First-principles data

HfSSe on WTeS by r2SCAN+rVV10 -> binding energy between the layers 15.69 meV/Å², interfacial distance 3.416 Å, interface dipole energy 0.005 eV
2D heterostructure GaS/In2Se3-oct by r2SCAN+rVV10 -> binding energy between the layers 12.46 meV/Å², interfacial distance 3.466 Å, interface dipole energy -0.123 eV
2D heterostructure InSe/PbBi2Te4 by r2SCAN+rVV10 -> binding energy between the layers 12.46 meV/Å², interfacial distance 3.565 Å
SnS on CdPSe3 by r2SCAN+rVV10 -> binding energy between the layers 15.30 meV/Å², interfacial distance 3.445 Å, interface dipole energy 0.018 eV
2D heterostructure WSeS/MoTe2 by r2SCAN+rVV10 -> binding energy between the layers 17.35 meV/Å², interfacial distance 3.641 Å, interface dipole energy 0.072 eV
2D heterostructure MgAl2S4/ZrS3 by r2SCAN+rVV10 -> binding energy between the layers 14.19 meV/Å², interfacial distance 3.417 Å, interface dipole energy -0.034 eV
GaSe on CdPSe3 by r2SCAN+rVV10 -> binding energy between the layers 12.15 meV/Å², interfacial distance 3.582 Å, interface dipole energy 0.00 eV